Calculated properties

Formula  Space group  Case  Method  Remark  Result
N4TiY3  Cmmm, orthorhombic  -  r²SCAN  -  net magnetic moment μ 0.00 μB per atom
Ag2AuPd  P4/mmm, tetragonal  -  r²SCAN  -  computed band gap in the presence of spin-orbit coupling 0.00 eV
In2N6Sc3Y  P2/m, monoclinic  neutral Sc vacancy (V_Sc) (site 1 of 2), 24-atom cell  v2-sregTM  doubtful: the moment doesn't fit the electron count, so bands are partly filled on this k-mesh  net spin magnetic moment per cell 2.123 μB; largest local magnetic moment (spin contribution) 0.282 μB
Mn8InSn3S16  Pmmm  -  r²SCAN  -  net magnetic moment μ 0.00 μB per atom
Al7BN8  Cm, monoclinic  Be dopant on a B site (Be_B)  HSE  further charges may be stable  zero-phonon line for electron capture in charge state 0 4.29 eV; relaxation energy for electron capture in charge state 0 1.15 eV; average phonon energy for electron capture in charge state 0 70 meV; Huang–Rhys factor (lower bound) for electron capture in the 0 charge state 16.5; classical electron capture barrier for charge state 0 2.14 eV; peak emission energy E_em for electron capture at charge 0 (if radiative) 3.14 eV
CsCu3O2  P-3m1, trigonal  -  r2SCAN + SOC  -  intrinsic Seebeck coefficient at 900 K -128 μV/K
Ca2AuSb  Fm-3m  Au vacancy, in the growth that favours it most  r2SCAN+rVV10 with HSE06 band edges  -  defect formation energy at the valence band maximum (q = +1) 0.44 eV; defect formation energy at the valence band maximum (q = 0) 0.80 eV
AlGa5N6  Cmmm, orthorhombic  -  PET-OMat-S (machine-learned potential)  -  E_f -0.23 eV per atom
CuNiZn6  I4/mmm, tetragonal  -  r²SCAN  -  colour parameter L* 83; a* -4; CIELAB b* -2; C* (CIELAB color) 5
CSi13  I-4m2, tetragonal  on the lattice of Ge13C  GGA-PBEsol  -  lowest optical phonon frequency at Γ (imaginary shown as negative) 72.20 cm-1
Al4NSb3  Amm2, orthorhombic  at 4 GPa  PET-OMat-S (machine-learned potential)  -  volume 21.4 A^3/atom
CoFeSi2Sn2  C2, monoclinic  -  PET-OMat-S (machine-learned potential)  doubtful: the cell and its end members may not have kept one structure  ΔE_mix vs. I422 FeCoSn4 and I422 FeCoSi4 159.8 meV atom⁻¹